DFT results

GGA-PBEsol predicts that Ti2GeO6 (C2/c) has a volume of the unit cell (36 atoms) of 718.5 Å³.
GGA-PBEsol predicts that Be5CaAs4 (P-3m1) has a volume of the unit cell of 153.3 Å³, a number of formula units Z of 1 and a volume per atom of 15.33 Å³.
SevenNet-0 (machine-learned potential) gives Fe6GaBi (P-6m2) a volume of the unit cell (Z = 1) of 111.0 Å³ and a volume per atom of 13.87 Å³.
r²SCAN gives NbWMoMn (Imm2) a volume of the unit cell of 119.7 Å³ and a number of atoms in the cell of 8.
GGA-PBEsol gives Au2SiS3 (Cc) a volume of the unit cell of 499.8 Å³ and a number of formula units Z of 4.
PET-OMat-S (machine-learned potential) predicts that GaSr3N3 (P63/m) has a volume of the unit cell (14 atoms) of 274.5 Å³.
r²SCAN predicts that Ga2InP3 (P63mc) has a volume of the unit cell (12 atoms) of 264.5 Å³ and a volume per atom of 22.04 Å³.
rVV10 predicts that GeH2I2 (C2/m) (remark: doubtful: it relaxed to a cell whose proportions differ from the given one's by over 8%) has a volume of the unit cell (10 atoms) of 270.9 Å³.
r²SCAN gives Sc2Cu2Zn (P4/mbm) a volume of the unit cell (Z = 2) of 168.8 Å³.
r²SCAN predicts that CoRu3As8 (P2/m) has a volume of the unit cell (12 atoms) of 197.9 Å³.
r²SCAN gives Y2NiIr4Ge3 (P-4m2) a volume of the unit cell of 173.0 Å³, a number of atoms in the cell of 10 and a volume per atom of 17.30 Å³.
GFN1-xTB (tight binding) gives SiC (P63/mmc) a volume of the unit cell (Z = 2) of 38.25 Å³ and a volume per atom of 9.562 Å³.
r2SCAN+U+rVV10 gives Mn5NaCl12 (C2/m) a volume of the unit cell of 826.2 Å³, a number of atoms in the cell of 36 and a volume per atom of 22.95 Å³.
r2SCAN+rVV10 gives Fr4I3Cl (Cmmm) a volume of the unit cell of 892.3 Å³, a number of atoms in the cell of 16 and a volume per atom of 55.77 Å³.
r2SCAN+rVV10 predicts that TlTeO2F (Cm) has a volume of the unit cell of 190.1 Å³, a number of formula units Z of 2 and a volume per atom of 19.01 Å³.
WC gives Pt2Ta (Immm) a volume of the unit cell (Z = 2) of 93.67 Å³.
HSE gives CdCsP (P-6m2) a volume of the unit cell of 98.89 Å³ and a number of atoms in the cell of 3.
GGA-PBEsol gives Sb7O5F11 (C2) a volume of the unit cell (Z = 2) of 673.1 Å³.
HSE predicts that Ca3Al2O6 (I4/mmm) has a volume of the unit cell (Z = 2) of 252.6 Å³.
revPBE gives TlBiSe2 (R-3m) a volume of the unit cell (hexagonal axes, Z = 3) of 383.3 Å³.
GGA-PBEsol predicts that AlTaTiC (P63mc) has a volume of the unit cell (Z = 2) of 110.5 Å³ and a volume per atom of 13.82 Å³.
HSE predicts that RhNaSe2 (R-3m) has a volume of the unit cell (hexagonal axes) of 243.7 Å³, a number of atoms in the cell of 12 and a volume per atom of 20.31 Å³.
GGA-PBEsol gives Pd7Pt3Fe2 (C2/m) a volume of the unit cell (24 atoms) of 342.7 Å³.
r²SCAN gives Ga3RuCa3 (C2/m) a volume of the unit cell of 658.3 Å³, a number of formula units Z of 4 and a volume per atom of 23.51 Å³.